ordered CdS0.5Se0.25Te0.25 in I-42m by vdW-DF3-opt2 → electron band mass 0.06 m0
ordered Ba0.875Sr0.125TiO3 in I4mm by r2SCAN → spontaneous polarisation 38.8 μC/cm2, switching energy barrier ΔE (upper limit) 5.3 meV per atom, polar well depth ΔE per atom (upper bound) 5.3 meV per atom, upper bound on the theoretical polarization switching field 2.7 MV/cm, energy difference ΔE (non-polar reference minus polar structure) 5.3 meV per atom
amorphous O0.6Y0.4, Pd dopant on an Y site (Pd_Y) by HSE06 (remark: this method missed its lab check; a learned potential made the glass; often inside a band) → trap level σ over sites (vertical transition -2 → -3, energies from E_v) 0.58 eV
Ba2LaAg3O6 in P4/mmm by r2SCAN → free-carrier plasma frequency 3.13 eV, root mean square (RMS) electron velocity on the Fermi surface 7.59 ×10⁵ m/s, electrical resistivity times electron MFP 39.4 ×10⁻¹⁶ Ω m², plasma frequency along the direction where it is lowest 0.31 eV, largest principal value of ω_p 3.83 eV, best-axis ρλ 26.4 ×10⁻¹⁶ Ω m²
HfNbNi2Si4 in P4mm by r2SCAN+SOC → spin magnetization 0.13 T
δ-dinickel silicide, Mo at infinite dilution by r2SCAN (remark: it replaces Ni) → solution energy E_sol at solute saturation 0.90 eV, misfit volume ΔV 7.6 Å³ per solute atom
PbSn4S8 in R-3m by r2SCAN+rVV10 → average volume per atom 27 Å³/atom
C13H11BrO2S in P-1 by r2SCAN+rVV10 → effective electron mass along a direction 4° from [010] 1.8 m0, electron effective mass m_e* at 7° to [10−1] 12 m0
Zr3Ru2Pt in P4/mmm, (001) in-plane biaxial strain of +3% by r2SCAN-L → N(E) within ~0.2 eV of E_F 0.913 states/eV per atom, mean in-plane normal stress in the tension-positive convention 3.898 GPa
IrF5 in C2/c by r2SCAN+rVV10 → mean atoms-in-molecules (AIM) charge on Ir 2.49 e, mean atoms-in-molecules (AIM) charge on F -0.50 e
BaTa2Se2S4 in Cm by MACE-MPA-0 (machine-learned potential) → average volume per atom 28 Å³/atom
brannerite-type CdV2O6 in C2/m by r2SCAN+U with the gap of HSE06, with independent particles → film k at 193 nm 1.12, film RI at 193 nm 2.16
RbTh2Se6 in Immm by r2SCAN+rVV10 (remark: metallic, and in good metals electrons carry most of the heat) → bulk-to-shear modulus ratio 1.78, speed of longitudinal sound waves 3.45 km/s, shear sound velocity 1.96 km/s, average sound speed v_avg 2.18 km/s, Debye temperature T_D 210 K, minimum phonon thermal conductivity 0.43 W/m·K
ZnGaAlTe4 in I-4 by r2SCAN+SOC → intrinsic Seebeck coefficient along the a axis at 900 K -84 μV K⁻¹, intrinsic S_cc(900 K) 33 μV K⁻¹
laitakarite (Bi4Se3), (0001) in-plane biaxial strain of +3% by r2SCAN+D3(BJ) → calculated band gap 0.0 eV
hexagonal gallium mononitride, Cd–vacancy complex (Cd_Ga–V_Ga) by HSE06 (remark: Cd_Ga–v_Ga(-4) may not be converged; Cd_Ga–v_Ga can rearrange into a lower defect; shallow levels aren't counted) → lowest stable charge state q_min -4 e